Computed values

compound	space group	case	functional	hole deformation potential Ξ$_h$ [eV]
cesium bismuth bromide (CsBi$_2$Br$_7$)	P$\bar{1}$	-	strained cells' levels (r²SCAN, without spin-orbit coupling)	1.3
potassium niobium sulfide (KNbS$_2$)	P6$_3$/mmc	temperature: 300, bands: hse06, carriers: holes, doping: 19	strained cells' levels (r²SCAN, without spin-orbit coupling)	2.5